According to PET-OMat-S (machine-learned potential), NpSbS (P4/nmm) has a conventional cell volume (Z = 2) of 141.2 Å³ and a volume per atom of 23.53 Å³. At the CHGNet 0.3.0 (machine-learned potential) level, orthorhombic WNiSi (Amm2, No. 38) shows a unit cell volume of 300.8 Å³ and a number of atoms in the cell of 24. According to DFT-r2SCAN, hexagonal Sc5ZnIn3 (P6_3/mcm, No. 193) has a volume of the conventional unit cell of 400.9 Å³ and a number of atoms in the cell of 18. According to rev-vdW-DF2, tetragonal Cu4STe3 (P4mm, No. 99) has a cell volume V of 166.8 Å³ and a number of atoms in the cell of 8. According to PET-MAD-S 1.6 (machine-learned potential), In (I4/mmm) has a conventional cell volume (2 atoms) of 52.02 Å³. At the rev-vdW-DF2 level, Sb2SeI (P-3m1) shows a cell volume (Z = 2) of 260.3 Å³. According to DFT-HSE06, Mg2HgSTe2 (Imm2) has a cell volume (Z = 2) of 365.6 Å³. At the r2SCAN+U level, YCu2O4 (C2/c) shows a unit-cell volume (Z = 4) of 304.4 Å³. At the DFT-r2SCAN level, monoclinic Cd2SSe (Cm, No. 8) shows a cell volume V of 434.4 Å³ and a number of formula units Z of 4. At the B3LYP level, tetragonal SCOC (I4/mmm, No. 139) shows a unit cell volume of 263.8 Å³ and a number of formula units Z of 2. At the r2SCAN+D4 level, monoclinic Cd2Mg2HgZnS6 (Cm, No. 8) shows a conventional cell volume (Z = 2) of 558.1 Å³. At the DFT-HSE06 level, Ba2HgCu (R3m) shows a unit cell volume (hexagonal axes, 12 atoms) of 500.5 Å³.